DFT results

crystal  symmetry  system  functional  result
VNbO4  P21/m  -  AM05  D(E) averaged from about 0.4 eV below to about 0.4 eV above EF 0.351 states/eV per atom; spin polarisation of the electronic states near the Fermi level 64.20 %; max. atomic spin moment ms 1.503 Bohr magnetons
InB7P6As2  P3m1, no. 156  under biaxial strain of -1.6% in the (0001) plane  HSE06+D3(BJ)  D(E) averaged from about 0.4 eV below to about 0.4 eV above EF 0.068 states/eV per atom
Sn3Si4C3  P1, no. 1  -  LDA  D(E) averaged from about 0.4 eV below to about 0.4 eV above EF 0.203 states/eV per atom
Pt5Se9Te  Cm, no. 8  -  r2SCAN+D3(BJ)  D(E) averaged from about 0.4 eV below to about 0.4 eV above EF 0.250 states/eV per atom
ZrTa3Ge4Te4  I4mm, no. 107  -  GGA-PBEsol  D(E) averaged from about 0.4 eV below to about 0.4 eV above EF 0.424 states/eV per atom
Pd7Te (palladium telluride)  Fm-3m, no. 225  Pt dopant on a Pd site (next to 10 Pd and 2 Te), 14.3% Pt-doped  optB86b-vdW  D(E) averaged from about 0.4 eV below to about 0.4 eV above EF 1.214 states/eV per atom
intermetallic Ni2GaSnAl  P2/c, no. 13  (2,2) superlattice  vdW-DF2  D(E) averaged from about 0.4 eV below to about 0.4 eV above EF 0.271 states/eV per atom
TaMoS4 (tantalum molybdenum sulfide)  R3m, no. 160  -  r2SCAN+D3(BJ)  D(E) averaged from about 0.4 eV below to about 0.4 eV above EF 0.333 states/eV per atom